- spinel ZFO: PET-OMATPES (a learned potential that was trained on r²SCAN), at its own relaxed structure and not DFT's unit cell volume 600.3 Å³, number of atoms in the cell 56, volume per atom 10.72 Å³
- Ga2Pt3Ca (space group P6/mmm): r²SCAN volume of the conventional unit cell (Z = 1) 106.7 Å³
- Sc2CuAsS2 (space group I-4m2): N12 conventional cell volume (Z = 2) 268.5 Å³, volume per atom 22.37 Å³
- PbSiAs2 (space group R3m): DFT-LDA cell volume (hexagonal axes, Z = 3) 330.8 Å³
- SnAl2SrO6 (space group P4/mmm): AM05 unit-cell volume (Z = 1) 103.9 Å³
- OsRbF6 (space group R-3m): vdW-DF-C09 volume of the conventional unit cell (hexagonal axes) 376.2 Å³, number of formula units Z 3
- Cs2Na2NpSe4 (space group C2/m): r²SCAN+rVV10 conventional cell volume (Z = 2) 570.4 Å³, volume per atom 31.69 Å³
- Ca4BaO5 (space group C2/m): GGA-PBEsol unit-cell volume (20 atoms) 300.8 Å³
- RuV2Ti (space group F-43m): AM05 unit cell volume (16 atoms) 216.5 Å³
- Mn2ScNaO6 (space group I-42m): MACE-MPA-0 (machine-learned potential) (remark: not the ground state) unit cell volume 207.8 Å³, number of formula units Z 2, volume per atom 10.39 Å³
- Ti4AlC2S (space group P-6m2): OFR2 unit cell volume 104.5 Å³, number of formula units Z 1
- iron chromium sulfide (FeCr2S4) (space group Fd-3m): GGA-PBEsol (remark: not the ground state) unit cell volume 917.8 Å³, number of formula units Z 8
- In4Mg6Ca (space group P-6m2): r²SCAN unit-cell volume (11 atoms) 274.1 Å³
- rock-salt cesium bromide (space group Fm-3m): PET-OMAD-S (machine-learned potential) volume of the conventional unit cell (Z = 4) 371.4 Å³, volume per atom 46.42 Å³
- Ag2Rb13P5 (space group P63/mmc): r²SCAN+rVV10 cell volume V (Z = 2) 1466 Å³
- RuHf7BaO16 (space group P1): r²SCAN volume of the unit cell (25 atoms) 314.8 Å³, volume per atom 12.59 Å³
- Mg3FeAl9Si5 (space group P-62m): GGA-PBE unit cell volume 299.5 Å³, number of atoms in the cell 18
- Co5Si9P (space group P-1): r²SCAN cell volume 373.2 Å³, number of formula units Z 2
- AlMoWTa (space group F-43m): SevenNet-l3i5 (machine-learned potential) unit cell volume (16 atoms) 255.5 Å³, volume per atom 15.97 Å³
- NbPt2 (space group Immm): SevenNet-0 (machine-learned potential) volume of the unit cell (6 atoms) 97.51 Å³
- double perovskite MoZnBa2O6: MS-PBEl unit-cell volume (Z = 4) 547.0 Å³, volume per atom 13.68 Å³
- InHf6N (space group R-3): r²SCAN unit-cell volume (hexagonal axes, 24 atoms) 471.3 Å³, volume per atom 19.64 Å³
- Fe3Ni5B4 (space group Pm): GGA-PBE cell volume 107.1 Å³, number of formula units Z 1
- Ga6V2Zr3 (space group Pmmn): r²SCAN unit-cell volume 376.9 Å³, number of atoms in the cell 22